r²SCAN run on monoclinic Na3Mg2RhO6 [C2/m] finished: mean Rh spin magnetic moment including the spin polarization it induces = 2 Bohr magnetons
r2SCAN+U run on MnWO4 [P21/c] finished: mean Mn spin magnetic moment including the spin polarization it induces = 5 Bohr magnetons
r2SCAN+rVV10 run on triclinic C6H12MnN8O4 [P-1] finished: mean Mn spin magnetic moment including the spin polarization it induces = 5 Bohr magnetons
r2SCAN+U run on PbMn(PO4)2 [C2/m] finished: mean Mn spin magnetic moment including the spin polarization it induces = 3 Bohr magnetons
r²SCAN run on monoclinic K6Co2O7 [P21/c] finished: mean Co spin magnetic moment including the spin polarization it induces = 4.73 Bohr magnetons
r2SCAN+rVV10 run on K2MnP2S6 [P21/c] finished: mean Mn spin magnetic moment including the spin polarization it induces = 5 Bohr magnetons
r²SCAN run on monoclinic SrLa2RhO6 [P21/c] finished: mean Rh spin magnetic moment including the spin polarization it induces = 1 Bohr magnetons
r²SCAN run on monoclinic Ag2Be2F7 [C2/m] finished: mean Ag spin magnetic moment including the spin polarization it induces = 0.50 Bohr magnetons